holmium dodecaboride (HoB12) (space group Fm-3m, no. 225) / PBEsol+U / unit-cell volume 413.0 Å³ / number of atoms in the cell 52 / volume per atom 7.942 Å³